{"formula": "K2 O6 Ru1 Ta1", "sg": "P4/mmm", "xc": "r2SCAN meta-GGA", "cell volume [Å³]": 244.4, "number of atoms in the cell": 20}
{"formula": "herzenbergite (SnS)", "xc": "r2SCAN+rVV10", "volume of the unit cell (Z = 4) [Å³]": 196.6}
{"formula": "Ge4 Sb1 Te1 Zr3", "sg": "Amm2", "xc": "r2SCAN meta-GGA", "unit cell volume [Å³]": 755.6, "number of atoms in the cell": 36, "volume per atom [Å³]": 20.99}
{"formula": "Au1 Pd1", "sg": "P-6m2", "xc": "r2SCAN meta-GGA", "unit cell volume [Å³]": 32.58, "number of formula units Z": 1, "volume per atom [Å³]": 16.29}